## FNaNiO₄S (space group C2/c, monoclinic)
r²SCAN+U results
isochoric heat capacity (50 K): 26.4 J/(mol K)
isochoric heat capacity (100 K): 65.6 J/(mol K)
isochoric heat capacity (200 K): 113.6 J/(mol K)
isochoric heat capacity (298 K): 140.0 J/(mol K)
isochoric heat capacity (600 K): 176.8 J/(mol K)
isochoric heat capacity (1000 K): 190.4 J/(mol K)